Simulation summary

MACE-MPA-0 (machine-learned potential) predicts that TlGaTe2 (space group P4/mmm, No. 123) has a volume of the unit cell (Z = 1) of 123.7 Å³ and a volume per atom of 30.94 Å³.
r2SCAN+D4 predicts that Cu3Si2O7 (space group P-3m1, No. 164) has a volume of the unit cell (Z = 1) of 166.0 Å³ and a volume per atom of 13.83 Å³.
DFT (PBE) predicts that Al2CS (space group R-3m) has a volume of the unit cell (hexagonal axes, 12 atoms) of 147.1 Å³.
SCAN+rVV10 predicts that Mo6PtAg (space group Pm-3) has a volume of the unit cell of 123.0 Å³ and a number of atoms in the cell of 8.
r2SCAN+U gives La2NiO5 (space group P21/c, No. 14) a volume of the unit cell of 834.6 Å³ and a number of atoms in the cell of 64.
DFT (r2SCAN) predicts that BaNiHfS3 (space group Cmcm, No. 63) has a volume of the unit cell of 488.9 Å³, a number of atoms in the cell of 24 and a volume per atom of 20.37 Å³.
DFT (PBE) gives EuSnN2 (space group P3m1, No. 156) a volume of the unit cell (4 atoms) of 73.49 Å³ and a volume per atom of 18.37 Å³.
DFT (PBE) gives NaLi2AgCl4 (space group R3m, No. 160) a volume of the unit cell (hexagonal axes, 24 atoms) of 481.6 Å³.
DFT (r2SCAN) gives NH4SnI5 (space group P-42m, No. 111) a volume of the unit cell (11 atoms) of 418.5 Å³.
SOGGA gives In2Al3NSb4 (space group R3m, No. 160) a volume of the unit cell (hexagonal axes) of 807.0 Å³, a number of formula units Z of 3 and a volume per atom of 26.90 Å³.
PET-OMat-S (machine-learned potential) gives Pu4Sb3P (space group Pm-3m, No. 221) a volume of the unit cell of 230.2 Å³, a number of formula units Z of 1 and a volume per atom of 28.77 Å³.
r2SCANh predicts that Zn7PdTa16O48 (space group Cmmm) has a volume of the unit cell of 1652 Å³ and a number of formula units Z of 2.
r2SCAN+rVV10 gives Ce7O12 (space group R-3) a volume of the unit cell (hexagonal axes, 57 atoms) of 880.1 Å³ and a volume per atom of 15.44 Å³.
PET-OMAD-S (machine-learned potential) gives Pb4CdTeSe4 (space group I4/m, No. 87) a volume of the unit cell (20 atoms) of 561.8 Å³.
r2SCAN+rVV10 predicts that BH3Se (space group Pmc21, No. 26) has a volume of the unit cell of 119.6 Å³ and a number of atoms in the cell of 10.
SG4 gives TaNbWMo3 (space group Pm, No. 6) a volume of the unit cell of 96.46 Å³ and a number of formula units Z of 1.
DFT (r2SCAN) predicts that HfW2N3 (space group P-3m1, No. 164) has a volume of the unit cell of 127.7 Å³ and a number of formula units Z of 2.
DFT (r2SCAN) predicts that Y2Fe2GaGe3 (space group Amm2) has a volume of the unit cell (Z = 2) of 289.9 Å³.
hybrid DFT (HSE06) predicts that VNi5 (space group C2/m) has a volume of the unit cell (12 atoms) of 127.9 Å³.
PET-MAD-S 1.6 (machine-learned potential) gives Na2LiTe3 (space group Cmcm, No. 63) a volume of the unit cell of 712.0 Å³ and a number of atoms in the cell of 24.
r2SCAN+rVV10 predicts that S2O6I2F2 (space group P212121, No. 19) has a volume of the unit cell of 843.8 Å³ and a number of formula units Z of 4.
r2SCAN+rVV10 predicts that ordered TlI1.5Br0.5 (space group I4mm, No. 107) has a volume of the unit cell (12 atoms) of 480.6 Å³.
DFT (PBE) predicts that LaYRh6Sn4 (space group P6/mmm, No. 191) has a volume of the unit cell (12 atoms) of 242.5 Å³.
LAK predicts that cubic AlN (space group F-43m, No. 216) has a volume of the unit cell (8 atoms) of 83.95 Å³.